formula & symmetry & method & cell volume [Å³] & number of atoms in the cell \\
\hline
NdBi & Fm-3m & r²SCAN+rVV10 & 271.7 & 8 \\